First-principles data

Crystal  Symmetry  Case  Method  Remark  Result
tetragonal Tm3Sb  P4_2/n  -  r²SCAN+rVV10  4f moments left out  volume scaling exponent of the magnetic moment 0.41; K 66.0 GPa
tetragonal KMgAs  P4/nmm  -  r²SCAN+rVV10  -  band gap pressure coefficient 144 meV/GPa; calculated ∂Eg/∂(ln V) -4.57 eV; calculated hydrostatic deformation potential of the lowest direct gap (dE/d ln V) -4.86 eV; K 31.7 GPa
tetragonal Ra2CdGe2O7  P-42_1m  -  r2SCAN  -  closest Ge–O contact distance 1.72 Å; closest Cd–O contact distance 2.18 Å; closest Ra–O contact distance 2.80 Å
monoclinic SnO(SO4)  C2/c  -  r2SCAN  -  vib. free energy (50 K) 91 meV/atom; vib. free energy (100 K) 89 meV/atom; vib. free energy (200 K) 80 meV/atom; vib. free energy (298 K) 65 meV/atom; vib. free energy (600 K) -13 meV/atom; vib. free energy (1000 K) -167 meV/atom
tetragonal Cd5Cu  P4/mmm  -  r2SCAN  -  volume per atom 20 Å³ per atom
orthorhombic ZnTa2O6  -  interstitial Ta (Ta_{i}), defect formation energy minimized over growth conditions  r²SCAN with HSE06 band edges  further charges may be stable  formation energy (charge +3, Fermi level at VBM) -7.28 eV; formation energy (charge +2, Fermi level at VBM) -3.29 eV; formation energy (charge +1, Fermi level at VBM) 0.75 eV; formation energy (charge 0, Fermi level at VBM) 5.00 eV
monoclinic Tl2Sn2S5  C2/c  -  r²SCAN+rVV10  -  bulk elastic modulus 35 GPa
LaPt2  P6/mmm  -  r2SCAN  -  PDOS(EF) of lanthanum 5d orbitals per eV per atom of La 0.68; PDOS(EF) of lanthanum 4f orbitals per eV per atom of La 0.093; PDOS(EF) of platinum 5d orbitals per eV per atom of Pt 0.96
BaMg2V2O8  I41/acd  at 600 K  r2SCAN  -  κL,a 1.6 W/(m·K); lattice contribution to the b-axis thermal conductivity 1.6 W/(m·K); κL along c 2.6 W/(m·K)
monoclinic LaAsP4  P2_1/m  -  r2SCAN  -  rms displacement u_rms of La along [100] at T = 298 K 0.106 Å; RMS atomic displacement (La, b axis, 298 K) 0.086 Å; r.m.s. amplitude of thermal vibration of La along the c-axis at T = 298 K 0.085 Å; rms displacement u_rms of As along [100] at T = 298 K 0.110 Å; RMS atomic displacement (As, b axis, 298 K) 0.094 Å; r.m.s. amplitude of thermal vibration of As along the c-axis at T = 298 K 0.098 Å
tetragonal La4TaN5  I4  -  r2SCAN  -  position of the reflectivity dip 640 nm; dip reflectance 13 %
tetragonal TaNb4Ni4P4  I4/m  -  r2SCAN  -  Ta 5d orbital occupancy per atom 4.0; Ta 5d-band center vs. EF (occupied states) -2.91 eV; Nb 4d orbital occupancy per atom 4.4; Nb 4d-band center vs. EF (occupied states) -3.18 eV; Ni 3d orbital occupancy per atom 8.8; Ni 3d-band center vs. EF (occupied states) -2.40 eV
rhombohedral MgZr2  R-3m  -  r2SCAN  -  ħω_p 3.5 eV; root-mean-square Fermi velocity 0.50 ×10⁶ m/s; logarithmic average phonon frequency ω_log 12 meV; Allen–Dynes root-mean-square phonon frequency ω2 14 meV; EPC constant λ × second moment of the phonon energy ⟨ω²⟩ 100 meV²; phonon energy ħω where cumulative λ(ω) reaches λ/2 10 meV
monoclinic Cs2Al2P2S  C2/m  -  PBEsol  -  lowest optical phonon frequency at Γ (imaginary shown as negative) 51.95 cm⁻¹
tetragonal Co2CuAl3  P4/mmm  -  r2SCAN  -  resistivity × MFP, worst axis 18.4 ×10⁻¹⁶ Ω m²
cubic BaSnO3  -  interstitial O (O_{i}), defect formation energy minimized over growth conditions  r²SCAN with HSE06 band edges  -  E_form (EF at midgap) 3.05 eV